According to DFT (r2SCAN), Nb4AlSb2 in I4/mcm has an energy above hull of 0.0 meV/atom, a cohesive energy of 5.32 eV/atom, a states at Fermi level of 0.29 per eV per atom, an unenhanced Sommerfeld coefficient of 4.83 mJ/(mol K²), a density of 7.75 g/cm³ and a formation energy with spin-orbit coupling of -0.404 eV/atom. According to DFT (r2SCAN), tetragonal ordered Sr0.5Ca0.5WO4 in I-4m2 has an isochoric heat capacity (50 K) of 31.2 J/(mol K), an isochoric heat capacity (100 K) of 64.2 J/(mol K), an isochoric heat capacity (200 K) of 97.8 J/(mol K), an isochoric heat capacity (298 K) of 114.6 J/(mol K), an isochoric heat capacity (600 K) of 136.8 J/(mol K) and an isochoric heat capacity (1000 K) of 144.6 J/(mol K). According to DFT (r2SCAN), monoclinic LaVO4 in P21/c has an isochoric heat capacity (50 K) of 22.8 J/(mol K), an isochoric heat capacity (100 K) of 55.8 J/(mol K), an isochoric heat capacity (200 K) of 93.0 J/(mol K), an isochoric heat capacity (298 K) of 112.8 J/(mol K), an isochoric heat capacity (600 K) of 136.8 J/(mol K) and an isochoric heat capacity (1000 K) of 144.6 J/(mol K). According to DFT (r2SCAN), cubic Sc4PtAg in F-43m has an energy above hull of 0.0 meV/atom, a cohesive energy of 4.73 eV/atom, a states at Fermi level of 0.91 per eV per atom, an unenhanced Sommerfeld coefficient of 12.96 mJ/(mol K²), a density of 6.37 g/cm³ and a formation energy with spin-orbit coupling of -0.625 eV/atom.